Calculated properties

| formula | space group | system | method | result |
|---|---|---|---|---|
| monoclinic F8 Mn1 Na2 Tl1 | C2/m | - | r2SCAN+U | cell volume per atom 13.9 Å³ per atom |
| monoclinic La4 Mg3 Ni2 | P2/m | - | r2SCAN meta-GGA | ε″ (interband, 0.5 eV) 68; ε″ (interband, 0.75 eV) 53; ε″ (interband, 1 eV) 39; ε″ (interband, 1.25 eV) 27; ε″ (interband, 1.5 eV) 21; ε″ (interband, 2 eV) 18 |
| orthorhombic Bi2 Cs1 Na1 Pd1 | Cmcm | - | r2SCAN+rVV10 | energy above hull (E_hull) 15 meV atom⁻¹; cohesive energy of the solid 2.73 eV per atom; crystal density 6.85 g/cm3; formation energy per atom including spin-orbit coupling -0.435 eV per atom |
| NaCl-type lanthanum monoantimonide(111) slab | - | top layer a half layer of La, then Sb | r2SCAN+rVV10 | work function φ 1.96 eV |
| SrNiPtSi2 | I-4m2 | - | r2SCAN meta-GGA | dip position in the reflection spectrum 500 nm; reflectivity at the bottom of the spectral dip 34 % |
| Na3Mn2AsO6 | C2/m | - | HSE06 hybrid DFT | average As-site bond length (6 nearest neighbors) 1.871 Å |
| rhombohedral C1 F2 Sc2 | R-3m | (0001) biaxial strain, ε = +2.25% | r2SCAN+D3(BJ) | strain energy per atom 12.52 meV atom⁻¹; half-trace of the in-plane stress tensor (compression negative) 6.680 GPa |
| tetragonal Ga1 La1 Zr1 | P4/nmm | - | r2SCAN meta-GGA | AFM ordering temperature (T_N) 134 K; magnetic ordering temperature in the mean-field approximation 177 K; magnon bandwidth 321 meV; maximum spin wave speed c_max 40 km/s |